First-principles data

1. chalcopyrite LiInTe2 [I-42d], +0.8% biaxial strain in the (110) plane: r²SCAN+D3(BJ) calculated electronic band gap 1.95 eV [observed: unstrained LiInTe2 (chalcopyrite, I-42d): band gap 1.46 eV]
2. InLa6Si2 [Immm]: r2SCAN meta-GGA formation enthalpy -0.56 eV/atom
3. MgZn3S4 [P-43m], Zn vacancy, in the growth that favours it most: r²SCAN with HSE06 band edges (remark: further charges may be stable) energy of formation for net charge +4 with the electron chemical potential at the VBM 1.59 eV, energy of formation for net charge +3 with the electron chemical potential at the VBM 1.42 eV, energy of formation for net charge +2 with the electron chemical potential at the VBM 1.62 eV, energy of formation for net charge 0 with the electron chemical potential at the VBM 2.87 eV, energy of formation for net charge -1 with the electron chemical potential at the VBM 3.56 eV, energy of formation for net charge -2 with the electron chemical potential at the VBM 5.12 eV
4. ScCo3Sr6O12 [P1]: r²SCAN+U minimum Co–O interatomic distance 1.92 Å, minimum Sc–O interatomic distance 2.11 Å, minimum Sr–O interatomic distance 2.48 Å
5. Si [Fd-3m], Ti migration by the interstitial mechanism, diamond-cubic, charge +1, unpaired electrons: 3: HSE06 hybrid DFT energy barrier for three-dimensional migration 1.93 eV
6. Ba4Pd [Pm-3m]: DFT-LDA bulk elastic modulus 20 GPa
7. AgY2 [I4/mcm]: PET-OMat-S (machine-learned potential) lowest ω_opt(Γ) (< 0 if imaginary) 55.09 1/cm
8. CrTaO4 (chromium(III) tantalate) [P2_1/c]: r²SCAN+U shifted to the HSE06 gap refractive index extrapolated to infinite wavelength 2.22, high-frequency dielectric constant ε∞ 4.91, index of refraction n for 589 nm light 2.28, long-wavelength birefringence 0.147, double refraction for 589 nm light 0.157, V-number 25
9. CoV2Ti [Immm]: r2SCAN meta-GGA density of electronic states at εF 0.89 per eV per atom
10. NaBr·H2O [Pmma]: r²SCAN+rVV10 mean Bader atomic volume of sodium 9.1 Å3, mean Bader atomic volume of oxygen 20.4 Å3, mean Bader atomic volume of hydrogen 2.5 Å3, mean Bader atomic volume of bromine 42.7 Å3
11. P-4m2 InGaAs2(100) [zincblende (110)] on I-42d CuGaS2(110): r²SCAN+rVV10 interface separation energy 0.535 J/m2, d_min (film–substrate) 2.38 Å, dipole potential step across the interface -0.352 eV
12. Ga2Na2GeSe6 [Fdd2]: r²SCAN+rVV10 elastic modulus c44 2.9 GPa, elastic modulus c55 14.8 GPa, elastic modulus c66 11.0 GPa